First-principles data

formula  space group  system  method  remark  result
intermetallic MnPt9Sn2  P4/mmm  neutral Sn vacancy, 24-atom cell, μi = μi(pure element)  PET-OMat-S (machine-learned potential)  -  E_form 2.4 eV
intermetallic LaPt3Al5  Pnma  -  r2SCAN  -  product of resistivity and electron mean free path along the least favourable axis 33.3 ×10⁻¹⁶ Ω m²
intermetallic AuSn  Cmcm  -  r2SCAN  -  Au 5d PDOS per atom integrated over occupied states 9.6; occupied Au 5d band centre relative to EF -5.00 eV; Sn 5s PDOS per atom integrated over occupied states 1.7; occupied Sn 5s band centre relative to EF -6.89 eV; Sn 5p PDOS per atom integrated over occupied states 2.5; occupied Sn 5p band centre relative to EF -3.64 eV
Ga3Al5O12  R3  -  HSE06  -  cell volume per atom 9 Å³/atom
NaBTiO4  I-4  -  r2SCAN  -  lowest q = 0 optical phonon frequency ν_opt (minus sign if imaginary) 130.1 cm^-1
barium strontium tin antimonide (BaSrSn2Sb)  Imm2  -  r²SCAN+rVV10  -  mean Bader charge on barium atoms 1.28 e; mean Bader charge on strontium atoms 1.37 e; mean Bader charge on tin atoms -0.70 e; mean Bader charge on antimony atoms -1.25 e
intermetallic VWCr  I4mm  -  r2SCAN  -  electric field gradient Vzz at V 0.10 ×10²¹ V/m²; quadrupole asymmetry parameter for vanadium 0.00; V NQCC (absolute value) 0.126 MHz; maximum vanadium nuclear quadrupole resonance (NQR) frequency 0.027 MHz; electric field gradient Vzz at W 1.20 ×10²¹ V/m²; quadrupole asymmetry parameter for tungsten 0.00
gold aluminum selenide (AuAlSe2)  P21/m  -  r²SCAN+rVV10  -  cell volume per atom 26 Å³/atom
La2ZnO2  I4/mmm  -  r2SCAN  -  product of resistivity and electron mean free path along the least favourable axis 76.2 ×10⁻¹⁶ Ω m²
stannite Ag2CdSnS4  -  -  r²SCAN+rVV10  -  bulk modulus K 61 GPa
BaHfN2  P4/nmm  Ba on Hf's site  HSE06  -  ε(+4/+3) − Ev 0.24 eV; Ec − ε(+4/+3) 2.04 eV; ε(-1/-2) − Ev 1.44 eV; Ec − ε(-1/-2) 0.85 eV
L12 ZrPt3  Pm-3m  -  PBEsol+SOC  -  Tc with μ* = 0.10 0.00 K; Tc with μ* = 0.16 0.00 K
Cu2HgGeSe3Te  Amm2  -  r2SCAN  -  unit cell dimension a 8.375 Å; lattice parameter b 8.333 Å; lattice constant c 11.28 Å; density 6.452 g/cm3; average distance from each atom to its closest neighbor 2.469 Å; average distance from Hg to its 4 nearest neighbors 2.736 Å
TeSe  I4/m  -  r²SCAN+rVV10  -  D(EF) 0.39 per eV per atom
K3Ta2AsO9  P-3m1  -  HSE06  -  calculated band gap Eg 4.3 eV
zinc-blende GeC  F-43m  -  HSEsol  -  cell volume per atom 12 Å³/atom
intermetallic Ca2Ag6Ga3  P-62m  -  r2SCAN  -  ε1 at 633 nm -18; ε″(633 nm) 16
Hg3SeS2  Cmc21  -  r²SCAN+rVV10  -  cell volume per atom 27 Å³/atom
γ-ZrH  P42/mmc  -  r2SCAN  -  D(EF) 0.43 per eV per atom
zirconium iron telluride (Zr6FeTe2)  P-62m  (11-20) facet, Zr-terminated, with 2 Zr beneath  r2SCAN  -  work function 3.2 eV
zinc-blende SiGe  F-43m  complex of an As atom occupying a Si lattice site and an As atom occupying a Si lattice site, ordered arrangement of the alloy atoms  HSE06  As_Si–As_Si can rearrange into a lower defect  net spin magnetic moment ms at defect charge +1 1 μB
intermetallic PdCu2Au2  C2/m  -  rMS-RPBEl  -  calculated band gap Eg 0.0 eV
cobalt nickel indium antimonide (CoNiInSb)  P21  (100) facet, film thickness 14.6 Å  r2SCAN  -  average distance from each atom to its closest neighbor 2.539 Å; slab thickness between the outermost nuclei 14.11 Å; separation of the closest pair of atoms 2.471 Å
titanium oxide (TiO)  P-62m  biaxial ε∥ = -0.8%, (10-10) plane  PBEsol  -  lowest q = 0 optical phonon frequency ν_opt (minus sign if imaginary) 255.7 cm^-1
Rb2CdF2I2  I4/mmm  biaxial ε∥ = -1%, (001) plane  r2SCAN  -  lowest q = 0 optical phonon frequency ν_opt (minus sign if imaginary) 40.20 cm^-1; mean high-frequency relative permittivity 3.131; directionally averaged long-wavelength refractive index 1.769; optical birefringence (extraordinary minus ordinary) 0.139
alpha-Li3BO3  -  p-type transport  r²SCAN+SOC  -  absolute Seebeck coefficient S(T = 600 K) at doping level N = 1e+18 cm⁻³ 777 μV K⁻¹; absolute Seebeck coefficient S(T = 600 K) at doping level N = 1e+19 cm⁻³ 579 μV K⁻¹; absolute Seebeck coefficient S(T = 600 K) at doping level N = 1e+20 cm⁻³ 381 μV K⁻¹; absolute Seebeck coefficient S(T = 600 K) at doping level N = 1e+21 cm⁻³ 186 μV K⁻¹
Zn2SeTe  R3m  +3% biaxial strain parallel to (0001), zero out-of-plane strain  PBEsol  -  strain-induced change in total energy 15.44 meV atom⁻¹; mean in-plane stress σ∥ (positive = tensile) 3.535 GPa
intermetallic SrY2In2  P4/mbm  -  r2SCAN  -  PDOS(EF) of strontium 4d orbitals per eV per atom of Sr 0.44; PDOS(EF) of yttrium 4d orbitals per eV per atom of Y 0.76; PDOS(EF) of indium 5s orbitals per eV per atom of In 0.014; PDOS(EF) of indium 5p orbitals per eV per atom of In 0.25
indium chromium fluoride (In2Cr3F8)  P-1  -  r²SCAN+U+rVV10  -  elastic tensor component C24 2.5 GPa; elastic tensor component C25 2.5 GPa; elastic tensor component C26 5.7 GPa; elastic tensor component C34 0.7 GPa; elastic tensor component C35 1.4 GPa; elastic tensor component C36 0.8 GPa
TcF6  Pnma  -  HSE06  -  max. abs. magnetic moment per Tc atom (within atomic spheres) 0.53 μB
Lu3Mo gate electrode on a-ZrO2  -  -  r2SCAN  a learned potential made the glass  vacuum work function of the electrode cleaved from the insulator 3.21 eV; unrelaxed work of separation 4.41 J/m^2
potassium indium chromium bromide (K2InCrBr6)  P21/c  -  r²SCAN+U+rVV10  -  energy above hull (E_hull) 53 meV atom⁻¹; density 3.87 g/cm3